Calculated properties

DFT (r2SCAN) predicts that Sr2Ag2MgO2Se2 [I4/mmm] has a directionally averaged hole effective mass (harmonic mean) of 0.513 m₀, a Hill shear modulus of 42.77 GPa, an E_Hill of 107.2 GPa, an elastic stiffness constant C11 of 143.4 GPa and an elastic stiffness constant C12 of 64.65 GPa.
DFT (PBEsol) gives CuAuAl2Te4 [I-4] (at 2 GPa) a directionally averaged hole effective mass (harmonic mean) of 0.244 m₀.
DFT (r2SCAN) predicts that CsF₆In₂K [No. 146] (biaxially strained by +0.8% in the (10-10) plane) (remark: doubtful) has a directionally averaged hole effective mass (harmonic mean) of 1.846 m₀.
DFT (r2SCAN) predicts that Cl₆Cs₂KRh [No. 225] has a directionally averaged hole effective mass (harmonic mean) of 3.990 m₀.
mTASK predicts that B₂CdO₄ [No. 87] has a directionally averaged hole effective mass (harmonic mean) of 1.601 m₀.